WPO4F (space group C2/c), +1% biaxial strain in the (001) plane by DFT-r2SCAN → lattice constant a 7.115 angstrom, lattice parameter b 7.976 angstrom, unit-cell parameter c 7.413 angstrom, theoretical density 5.260 g cm⁻³, mean nearest-neighbour (NN) spacing 1.666 angstrom, shortest W nearest-neighbour distance 1.994 angstrom
Ni2GaO5B ludwigite by r2SCAN+U and HSE06 → clamped-ion dielectric permittivity ε(∞) 3.79, ionic dielectric constant ε_ion 5.45, optical refractive index 1.95, linear birefringence 0.074, reflectance R (hν < Eg) 0.103, electronic polarizability αe 9.61 Å³ per formula unit
titanium vanadium boride TiVB3 (space group Cmcm, no. 63) by DFT-r2SCAN → intraband plasma frequency 3.22 eV, vF,rms 4.81 ×10⁵ m/s, ρ0λ product 24.5 ×10⁻¹⁶ Ω m², smallest principal plasma frequency 3.05 eV, max. plasma freq. 3.41 eV, best-axis ρλ 21.1 ×10⁻¹⁶ Ω m²
C8H10BrNO (space group P-1, no. 2) by r2SCAN+rVV10 → specific heat capacity at constant volume cV (T = 298 K) 0.886 J/g·K
gallium fluoride Ga3F8 (space group I4/mmm, no. 139) by DD-r2SCANH with spin-orbit coupling → calculated band gap Eg 8.88 eV
ordered In0.4Al0.6As0.6P0.4 (space group Imm2, no. 44) by DFT-PBEsol (remark: doubtful) → ε(0) 12.8
SbGaS2Te (space group Cc, no. 9), (010) slab, 18.6 Å film by DFT-r2SCAN → surface ionization energy 5.44 eV
Zr-Ni compound Zr9Ni11 (space group I4/m, no. 87) by DFT-r2SCAN → theoretical density 7.68 g cm⁻³
cubic aluminum phosphide (100)/orthorhombic Sr2Sn(001) heterojunction by r2SCAN+rVV10 with HSE06 band edges → VBM of AlP relative to Sr2Sn -1.62 eV, CBM of AlP relative to Sr2Sn 0.122 eV
barium bismuth oxide BaBi2O6 (space group P-31m, no. 162), free holes by r2SCAN + spin-orbit coupling → S at carrier concentration 1e+18 cm⁻³ and T = 600 K 860 μV K⁻¹, S at carrier concentration 1e+19 cm⁻³ and T = 600 K 662 μV K⁻¹, S at carrier concentration 1e+20 cm⁻³ and T = 600 K 463 μV K⁻¹, S at carrier concentration 1e+21 cm⁻³ and T = 600 K 265 μV K⁻¹
Hf2CTe (space group R3m) by DFT-r2SCAN → Hf 5d projected DOS at the Fermi level (states/eV per Hf atom) 0.27, C 2p projected DOS at the Fermi level (states/eV per C atom) 0.048, Te 5s projected DOS at the Fermi level (states/eV per Te atom) 0.008, Te 5p projected DOS at the Fermi level (states/eV per Te atom) 0.027
lanthanum palladium zinc arsenide La2Pd3ZnAs4 (space group P-4m2, no. 115) by DFT-r2SCAN → formation energy from the elements -0.93 eV per atom
vertical Mo0.75W0.25Se2/WTeS heterostructure of monolayers by r2SCAN+rVV10 → adhesion energy 17.54 meV/Å², interface spacing 3.429 angstrom, interface dipole energy -0.034 eV
TbB3O6 (space group Pbcn, no. 60) by DFT-r2SCAN → frequency of the highest phonon mode 1549 cm-1, average phonon frequency ⟨ω⟩ 610 cm-1, Debye temperature from the first moment of the phonon density of states 1170 K, largest phonon DOS gap 45 cm-1, zero-point vibrational energy 113.4 meV per atom, specific heat capacity at constant volume cV (T = 298 K) 0.487 J/g·K
hexagonal niobium diselenide (0001) on scheelite-type hafnium germanate (112) by r2SCAN+rVV10 (remark: this method failed a lab check: work of separation) → work of separation 0.45 J/m^2
Na3Sc2AlO6 (space group C2/m) by DFT-r2SCAN → occupation n_3d per Sc atom 1.2, scandium 3d band centre (filled states only, valence band top at zero) -2.11 eV, occupation n_3p per Al atom 0.6, aluminum 3p band centre (filled states only, valence band top at zero) -3.06 eV, occupation n_2p per O atom 5.1, oxygen 2p band centre (filled states only, valence band top at zero) -1.59 eV
CrPd6Bi (space group P4/mmm) by DFT-r2SCAN → modulus of rigidity (G) 46.8 GPa, elastic modulus 128 GPa, transverse contraction ratio 0.36, theoretical density 11.7 g cm⁻³, incompressibility K 154 GPa, universal elastic anisotropy index 0.62
AgHg2GaS4 (space group I-42m), Hg on Ga's site, in the growth that favours it most by r2SCAN with HSE06 band edges → defect formation enthalpy with the Fermi energy at midgap 0.85 eV
glassy Al2MgO4, substitutional hydrogen on the oxygen site by DFT-HSE06 (remark: this method failed its lab check; a learned potential made the glass) → std. dev. of the 0/-1 charge transition level (above VBM, over sites) 0.34 eV, std. dev. of the +1/-1 charge transition level (above VBM, over sites) 0.20 eV
LaZn2Ge2 (space group I4/mmm) by DFT-r2SCAN → occupation n_4s per Ge atom 1.6, occupied Ge 4s band centre relative to EF -8.49 eV, occupation n_4p per Ge atom 3.2, occupied Ge 4p band centre relative to EF -3.20 eV
C20H24Br2N8O6S2 (space group P-1) by DFT-HSE06 → calculated band gap Eg 3.19 eV
C12H12CuN10O2 (space group P2_1/c, no. 14) by DFT-HSE06 → largest unsigned sphere-projected magnetic moment among copper sites 0.74 μB
Cu-Zn-Sn compound Cu6ZnSn (space group P-6m2, no. 187) by DFT-r2SCAN → occupation n_3d per Cu atom 9.8, occupied Cu 3d band centre relative to EF -3.32 eV, occupation n_3d per Zn atom 10, occupied Zn 3d band centre relative to EF -7.61 eV, occupation n_5s per Sn atom 1.5, occupied Sn 5s band centre relative to EF -8.52 eV
Al3Sc(111) on Ta-ended TaN(0001) (ε-TaN structure) by r2SCAN+rVV10 → equilibrium interface separation deq 2.12 angstrom